First-principles data

Crystal & Space group & Method & Result \\
\hline
VIr7 & Fm-3m & GGA-PBEsol & volume of the conventional unit cell (Z = 4) 443.4 Å³ \\
InBN2 & P-6m2, no. 187 & rev-vdW-DF2 & volume of the conventional unit cell 154.5 Å³; number of atoms in the cell 12 \\
La2NiSb4 (lanthanum nickel antimonide) & P-4m2, no. 115 & r2SCAN+rVV10 & volume of the conventional unit cell (Z = 1) 191.2 Å³; volume per atom 27.31 Å³ \\
BaO (barium oxide) & F-43m, no. 216 & DFT-LDA & volume of the conventional unit cell 197.3 Å³; number of formula units Z 4; volume per atom 24.67 Å³ \\
La-Rh-Sn compound LaRhSn3 & I4mm, no. 107 & rMS-RPBEl & volume of the conventional unit cell 250.0 Å³; number of formula units Z 2; volume per atom 25.00 Å³ \\
Ba2SrCa & R3m & GGA-PBEsol & volume of the conventional unit cell (hexagonal axes, 12 atoms) 619.6 Å³; volume per atom 51.63 Å³ \\
Sc-Pd-Hg compound Sc3Pd2Hg & P4/mmm, no. 123 & PET-OMat-S (machine-learned potential) & volume of the conventional unit cell 116.8 Å³; number of formula units Z 1; volume per atom 19.46 Å³ \\
K3OBr & P4/mbm, no. 127 & r2SCAN meta-GGA & volume of the conventional unit cell 279.5 Å³; number of atoms in the cell 10 \\
Hf4NbN5 (hafnium niobium nitride) & I4/mmm, no. 139 & DFT-LDA & volume of the conventional unit cell (Z = 2) 219.6 Å³ \\
Pb3Sn2TiO9 (lead tin titanium oxide) & Pm, no. 6 & MACE-MPA-0 (machine-learned potential) & volume of the conventional unit cell (Z = 1) 208.7 Å³; volume per atom 13.92 Å³ \\
Na2CuSbS4 & Amm2, no. 38 & r2SCAN meta-GGA & volume of the conventional unit cell (Z = 2) 401.9 Å³ \\
Rb7InTe4 (rubidium indium telluride) & R-3m, no. 166 & r2SCAN+rVV10 & volume of the conventional unit cell (hexagonal axes) 3524 Å³; number of formula units Z 6 \\
TaNb2RuN4 (tantalum niobium ruthenium nitride) & P3m1, no. 156 & PET-MAD-S 1.6 (machine-learned potential) & volume of the conventional unit cell (8 atoms) 86.31 Å³ \\
CdTi2Se4 (cadmium titanium selenide) & Fd-3m, no. 227 & r2SCAN meta-GGA & volume of the conventional unit cell 1331 Å³; number of atoms in the cell 56; volume per atom 23.76 Å³ \\
La2MgTiO6 (lanthanum magnesium titanium oxide) & R-3, no. 148 & r2SCAN meta-GGA & volume of the conventional unit cell (hexagonal axes, Z = 3) 364.2 Å³ \\
Ag4SnSe5 (silver tin selenide) & P21/c, no. 14 & r2SCAN+rVV10 & volume of the conventional unit cell 883.2 Å³; number of atoms in the cell 40 \\
La-Pt-Sn compound LaPtSn & F-43m, no. 216 & r2SCAN meta-GGA & volume of the conventional unit cell (Z = 4) 323.5 Å³ \\
CaVO2 (calcium vanadium oxide) & C2/m, no. 12 & GGA-PBEsol & volume of the conventional unit cell 88.53 Å³; number of formula units Z 2 \\
B2 FeAl & - & MACE-MPA-0 (machine-learned potential) & volume of the conventional unit cell (2 atoms) 23.33 Å³; volume per atom 11.67 Å³ \\
ScVSiGe & Pmc21, no. 26 & PET-OMAD-S (machine-learned potential) & volume of the conventional unit cell (8 atoms) 124.1 Å³ \\
Zn-Ir-Sn compound ZnIr2Sn2 & P-3m1, no. 164 & vdW-DF-cx & volume of the conventional unit cell 90.22 Å³; number of formula units Z 1 \\
BaPdP2O7 & P-1 & r2SCAN meta-GGA & volume of the conventional unit cell (22 atoms) 319.4 Å³ \\
CaZr2N3 (calcium zirconium nitride) & Immm, no. 71 & r2SCAN+rVV10 & volume of the conventional unit cell (12 atoms) 150.8 Å³ \\
HgBiAlTe4 (mercury bismuth aluminum telluride) & I-4, no. 82 & PET-OMAD-S (machine-learned potential) & volume of the conventional unit cell 474.5 Å³; number of atoms in the cell 14 \\
NaVSe2 & R-3m & r2SCAN+rVV10 & volume of the conventional unit cell (hexagonal axes) 247.2 Å³; number of atoms in the cell 12 \\
Ta-Ir compound TaIr8 & I4/mmm, no. 139 & MACE-MPA-0 (machine-learned potential) & volume of the conventional unit cell (Z = 2) 266.0 Å³ \\
GaIn4As3P2 & R3m, no. 160 & GGA-PBEsol & volume of the conventional unit cell (hexagonal axes) 779.2 Å³; number of formula units Z 3 \\
TiO2 (titanium oxide) & P6222, no. 180 & GGA-PBE & volume of the conventional unit cell 181.5 Å³; number of formula units Z 3 \\
C11b WSi2 & - & PET-OMAD-S (machine-learned potential) & volume of the conventional unit cell 80.26 Å³; number of formula units Z 2 \\
Be23Si3P14 & Pm & r2SCAN meta-GGA & volume of the conventional unit cell 540.0 Å³; number of atoms in the cell 40; volume per atom 13.50 Å³ \\
Sr2MnTeO6 & P21/c & r2SCAN meta-GGA & volume of the conventional unit cell (Z = 2) 259.0 Å³ \\
La-Ag-Cd compound LaAg2Cd2 & I4/mmm, no. 139 & SG4 & volume of the conventional unit cell 233.0 Å³; number of formula units Z 2 \\